First-principles data

formula; space group; case; method; change in cell volume induced by one extra sulfur atom [Å3]; M_tot(host cell + one S atom) − M_tot(host cell) [μB]
Ti3RhN; #63; S interstitial defect (S_i); r2SCAN; 16.9; 0.00